Simulation summary

Calculations on AgVCl6 [R-3] with r2SCAN meta-GGA yield an electric field gradient Vzz at Cl of 12.3 ×10²¹ V/m², an asymmetry parameter η of the Cl EFG tensor of 0.32, a Cl NQCC (absolute value) of 24.4 MHz and a highest nuclear quadrupole resonance frequency of chlorine of 12.4 MHz.
Calculations on CaCu4As3 [P4/mmm] with r2SCAN meta-GGA yield an electric field gradient Vzz at Ca of -0.14 ×10²¹ V/m², an asymmetry parameter η of the Ca EFG tensor of 0.00, a Ca NQCC (absolute value) of 0.136 MHz, a highest nuclear quadrupole resonance frequency of calcium of 0.029 MHz, an electric field gradient Vzz at Cu of 0.95 ×10²¹ V/m² and an asymmetry parameter η of the Cu EFG tensor of 0.63.
With r2SCAN meta-GGA, we obtain for GdNiAl4 [Cmcm] an electric field gradient Vzz at Gd of 10.1 ×10²¹ V/m², an asymmetry parameter η of the Gd EFG tensor of 0.23, a Gd NQCC (absolute value) of 310 MHz, a highest nuclear quadrupole resonance frequency of gadolinium of 156 MHz, an electric field gradient Vzz at Ni of -1.75 ×10²¹ V/m² and an asymmetry parameter η of the Ni EFG tensor of 0.95.
With r2SCAN meta-GGA, we obtain for SnSbO2Br [Cmcm] an electric field gradient Vzz at O of -3.75 ×10²¹ V/m², an asymmetry parameter η of the O EFG tensor of 0.92, an O NQCC (absolute value) of 2.32 MHz, a highest nuclear quadrupole resonance frequency of oxygen of 0.622 MHz, an electric field gradient Vzz at Br of 6.22 ×10²¹ V/m² and an asymmetry parameter η of the Br EFG tensor of 0.11.
With r2SCAN meta-GGA, we obtain for Sr3Pd2Cu3 [Cmcm] an electric field gradient Vzz at Pd of 6.72 ×10²¹ V/m², an asymmetry parameter η of the Pd EFG tensor of 0.43, a Pd NQCC (absolute value) of 107 MHz and a highest nuclear quadrupole resonance frequency of palladium of 31.1 MHz.
With r2SCAN meta-GGA, we obtain for BaMg3(CO3)4 [R32] an electric field gradient Vzz at Ba of -11.1 ×10²¹ V/m², an asymmetry parameter η of the Ba EFG tensor of 0.00, a Ba NQCC (absolute value) of 63.5 MHz, a highest nuclear quadrupole resonance frequency of barium of 31.7 MHz, an electric field gradient Vzz at Mg of 0.55 ×10²¹ V/m² and an asymmetry parameter η of the Mg EFG tensor of 0.36.
With r2SCAN+U, we obtain for PbNpF6 [Fm-3m] an electric field gradient Vzz at Pb of 0.00 ×10²¹ V/m², an electric field gradient Vzz at Np of 0.00 ×10²¹ V/m², an electric field gradient Vzz at F of 5.88 ×10²¹ V/m² and an asymmetry parameter η of the F EFG tensor of 0.00.
With r2SCAN+U, we obtain for Sr2FeTcO6 [I4/m] an electric field gradient Vzz at Tc of 0.51 ×10²¹ V/m², an asymmetry parameter η of the Tc EFG tensor of 0.00, a Tc NQCC (absolute value) of 1.58 MHz and a highest nuclear quadrupole resonance frequency of technetium of 0.263 MHz.